We ran r2SCAN+U with independent particles and r2SCAN+U's gap, at long wavelengths on W2Y2O7 [C2/m, monoclinic] and found that its IPA birefringence Δn(0) in the static limit is 0.050 and its index of refraction n(λ → ∞) at the independent-particle level is 2.29.
When an O-on-P substitution (OP) in LaSiP3 [P21/c, monoclinic] (on the 4e position, fractional coordinates 0.32, 0.71, 0.74) is calculated with r2SCAN with HSE06 band edges (remark: further charges may be stable), the ε(+/-) − Ev is 1.17 eV and the Ec − ε(+/-) is 0.10 eV.
We ran r2SCAN+rVV10 on InGa3S5 [P21] and found that its density is 3.89 g/cm³ and its atomization energy per atom is 3.75 eV per atom.
We ran HSE on AlPtGe [F-43m, cubic] (remark: doubtful) and found that its electronic density of states near the Fermi level (within about 0.4 eV) is 0.355 states/eV per atom.
When Mg2SiO4 [Fd-3m] is calculated with r²SCAN, the net spin moment is 0.00 μ_B/atom.
When BaPdGaGe2 [I-4m2] is calculated with r²SCAN, the ΔEf is -0.56 eV per atom.
When chalcopyrite AlGaAs2 is calculated with r²SCAN, the rigidity modulus is 46.2 GPa, the elastic modulus (E) is 115 GPa, the Poisson's ratio is 0.24, the density is 4.48 g/cm³, the modulus of hydrostatic compression is 74.2 GPa and the universal anisotropy is 0.47.
We ran r²SCAN on CoCaB4 [Pbam, orthorhombic] and found that its volume is 9.3 Å3/atom.
We ran r2SCAN with HSE06 band edges on a F-on-O substitution (FO) in Lu4Ba3O9 [R3, rhombohedral] (at (0.0, 0.54, 0.58) on the 9b Wyckoff position) (remark: further charges may be stable) and found that its emission FWHM at room temperature for hole capture in charge state 0 is 0.50 eV.
We ran r²SCAN on Zn6TiZr [P-6m2, hexagonal] and found that its plasma frequency is 3.90 eV, its vF,rms is 4.02 ×10⁵ m/s, its ρλ is 14.8 ×10⁻¹⁶ Ω m², its ħω_p,min is 3.63 eV, its max. plasma freq. is 4.03 eV and its best-axis ρλ is 14.4 ×10⁻¹⁶ Ω m².
We ran GGA-PBEsol on Sn4PbMgSe5S [Pm, monoclinic] and found that its density is 6.134 g/cm³, its average nearest-neighbor distance is 2.821 Å, its lattice parameter a is 7.281 Å, its b-axis lattice constant is 4.155 Å, its lattice constant c is 10.14 Å and its angle between the a and c axes of the conventional cell is 91.06 degrees.
We ran r2SCAN+U on GaAu2NiO6 [C2/c, monoclinic] (at 300 kelvin) and found that its cubic anharmonic force as a percentage of the harmonic force at classical thermal displacements is 13, its percent of heat-carrying phonon scattering due to four-phonon processes is 4 and its 100 × κC/(κP + κC) is 2.
We ran r²SCAN on Ni2Co4La3 [C2/m, monoclinic] and found that its ΔEf is -0.04 eV per atom.
We ran GGA-PBEsol on a neutral C vacancy (VC) (next to 6 Zr) in ZrHfC2 [P-3m1, trigonal] (calculated in a cell of 36 atoms) and found that its electronic density of states near the Fermi level (within about 0.4 eV) is 0.177 states/eV per atom.
We ran r2SCAN with HSE06 band edges on interstitial H in Na3OCl [Pm-3m] (in the growth that favours it most) and found that its defect formation energy at mid-gap is 0.00 eV.
We ran r2SCAN+rVV10 on SmKS2 [R-3m, rhombohedral] (at 300 kelvin) and found that its median group velocity of heat-carrying phonons along the direction of highest thermal conductivity is 1.8 km s⁻¹ and its median heat-carrier lifetime in the most thermally conductive direction is 9.4 ps.
We ran r2SCAN+rVV10 on YIr2(111)/SiS2(100) and found that its smallest cross-interface atomic separation is 2.26 Å.
When SrCaTi2N4 [P4mm] is calculated with PET-OMAD-S (machine-learned potential), the shear modulus (VRH average) is 55.85 GPa, the E_Hill is 147.0 GPa, the C11 is 188.6 GPa, the C12 is 150.7 GPa, the C13 is 80.34 GPa and the C33 is 206.6 GPa.
We ran r²SCAN on TaNb6Ru [I4/mmm] and found that its density of electronic states at εF is 0.80 per eV per atom.
We ran r2SCAN+rVV10 on Hf3Ru3As2Te [P-62m] and found that its B0 is 201 GPa.
We ran r²SCAN on Pt2PdRh [P4/mmm, tetragonal] and found that its volume is 14.9 Å3/atom.
We ran MACE-MPA-0 (machine-learned potential) on Ta2Rh2In [I4/mmm] and found that its ΔEf is -0.43 eV per atom.
We ran r2SCAN+U+rVV10 on Mn2PbRb3Br9 [P-3m1, trigonal] and found that its CBM effective mass is 0.39 m₀.
When AuYTe2 [P-421m, tetragonal] is calculated with r2SCAN+rVV10, the calculated lowest direct bandgap including spin-orbit interaction is 0.26 eV.